Calculated properties

1. rhombohedral Co3La [R-3m, rhombohedral]: DFT (r2SCAN) mean interband ε2 from 800 to 2500 nm 30
2. tetragonal Ru2CrV5 [I4/mmm, tetragonal]: DFT (r2SCAN) mean interband ε2 from 800 to 2500 nm 49
3. tetragonal InZn2Rh [I4/mmm, tetragonal]: DFT (r2SCAN) mean interband ε2 from 800 to 2500 nm 20
4. monoclinic PdNb2Te6 [C2/m, monoclinic]: r2SCAN+rVV10 mean interband ε2 from 800 to 2500 nm 13
5. orthorhombic NiTi4N2 [Cmcm, orthorhombic]: DFT (r2SCAN) mean interband ε2 from 800 to 2500 nm 35
6. hexagonal Cr6ScSi6 [P6/mmm, hexagonal]: DFT (r2SCAN) mean interband ε2 from 800 to 2500 nm 35
7. tetragonal Rh2NiSc [P4/mmm, tetragonal]: DFT (r2SCAN) mean interband ε2 from 800 to 2500 nm 52
8. Y3Nb2Al9 [Immm]: DFT (r2SCAN) mean interband ε2 from 800 to 2500 nm 35
9. orthorhombic GaMgSr3 [Cmcm, orthorhombic]: DFT (r2SCAN) mean interband ε2 from 800 to 2500 nm 36
10. tetragonal Mo6W [I4/mmm, tetragonal]: DFT (r2SCAN) mean interband ε2 from 800 to 2500 nm 19
11. tetragonal Ag3Sr2Ba [P4/mmm, tetragonal]: DFT (r2SCAN) mean interband ε2 from 800 to 2500 nm 7.4
12. orthorhombic ZnIrZr [Cmcm, orthorhombic]: DFT (r2SCAN) mean interband ε2 from 800 to 2500 nm 22
13. monoclinic Rh3Sc2Si5 [C2/c, monoclinic]: DFT (r2SCAN) mean interband ε2 from 800 to 2500 nm 30
14. hexagonal Sn3Hf5N [P63/mcm, hexagonal]: DFT (r2SCAN) mean interband ε2 from 800 to 2500 nm 24
15. cubic SnSbF6 [Fm-3m, cubic]: DFT (r2SCAN) mean interband ε2 from 800 to 2500 nm 0.00
16. tetragonal AuCoSc2 [P4/mmm, tetragonal]: DFT (r2SCAN) mean interband ε2 from 800 to 2500 nm 17
17. orthorhombic Cu3Pd3Sc2 [Pmmm, orthorhombic]: DFT (r2SCAN) mean interband ε2 from 800 to 2500 nm 28
18. Y2ScIn [Imm2]: DFT (r2SCAN) mean interband ε2 from 800 to 2500 nm 31
19. Ti3NbB4 [Pm]: DFT (r2SCAN) mean interband ε2 from 800 to 2500 nm 17
20. TaIrZn [Cmcm]: DFT (r2SCAN) mean interband ε2 from 800 to 2500 nm 23
21. hexagonal Co3MnY2 [P63/mmc, hexagonal]: DFT (r2SCAN) mean interband ε2 from 800 to 2500 nm 43
22. ScRuIn2 [Cmcm]: DFT (r2SCAN) mean interband ε2 from 800 to 2500 nm 24
23. hexagonal Hf2Si [P-62m, hexagonal]: DFT (r2SCAN) mean interband ε2 from 800 to 2500 nm 26
24. Zr5Ge3 [P63/mcm]: DFT (r2SCAN) mean interband ε2 from 800 to 2500 nm 27